Computed values

1. a-As₂₉Ge₂₇Te₄₄: r2SCAN with HSE06's shift (remark: a learned potential made the glass) refractive index (1550 nm) 4.349
2. a-As₁₆Se₄₈S₂₆Te₁₀: r2SCAN with HSE06's shift (remark: a learned potential made the glass) refractive index (1550 nm) 2.771
3. a-As₅₀Te₄₀Se₁₀: r2SCAN with HSE06's shift (remark: a learned potential made the glass) refractive index (1550 nm) 4.167
4. a-Ge₁₆Sb₉S₇₅: r2SCAN with HSE06's shift (remark: a learned potential made the glass) refractive index (1550 nm) 2.205
5. a-Sb₂₆Te₅₈Se₁₆: r2SCAN with HSE06's shift (remark: a learned potential made the glass) refractive index (1550 nm) 4.871
6. amorphous Ge47Se28Te25: r2SCAN with HSE06's shift (remark: a learned potential made the glass) refractive index (1550 nm) 4.222
7. a-Ge₅Te₆₆Se₂₉: r2SCAN with HSE06's shift refractive index (1550 nm) 4.200
8. a-Sb₅₉Te₃₀S₁₁: r2SCAN with HSE06's shift (remark: a learned potential made the glass) refractive index (1550 nm) 5.625
9. a-Sb₂₉Ge₂₇Te₃₆Se₈: r2SCAN with HSE06's shift (remark: a learned potential made the glass) refractive index (1550 nm) 5.063
10. a-Ge₅₀Si₁₃Se₃₇: r2SCAN with HSE06's shift (remark: a learned potential made the glass) refractive index (1550 nm) 3.789
11. a-Ge₂₉Sb₁₉Si₁₃Se₃₉: r2SCAN with HSE06's shift (remark: a learned potential made the glass) refractive index (1550 nm) 3.713
12. a-As₂₇In₁₈Ge₁₀Se₄₅: r2SCAN with HSE06's shift (remark: a learned potential made the glass) refractive index (1550 nm) 3.205
13. a-Ga₂₄Se₇₆: r2SCAN with HSE06's shift (remark: a learned potential made the glass) refractive index (1550 nm) 2.654
14. amorphous As29Sb10In9Se52: r2SCAN with HSE06's shift (remark: a learned potential made the glass) refractive index (1550 nm) 3.140
15. a-Sb₂₉Ge₂₆Te₂₄Se₂₁: r2SCAN with HSE06's shift (remark: a learned potential made the glass) refractive index (1550 nm) 4.659
16. a-As₁₈S₈₂: r2SCAN with HSE06's shift (remark: a learned potential made the glass) refractive index (1550 nm) 2.216
17. a-Ga₁₀Si₁₀Te₅₈Se₂₂: r2SCAN with HSE06's shift (remark: a learned potential made the glass) refractive index (1550 nm) 3.633
18. a-Ge₂₅Ga₈Te₆₇: r2SCAN with HSE06's shift (remark: a learned potential made the glass) refractive index (1550 nm) 4.169
19. a-As₇Se₆₀S₃₃: r2SCAN with HSE06's shift (remark: a learned potential made the glass) refractive index (1550 nm) 2.428
20. amorphous Sb34As20Se46: r2SCAN with HSE06's shift (remark: a learned potential made the glass) refractive index (1550 nm) 3.595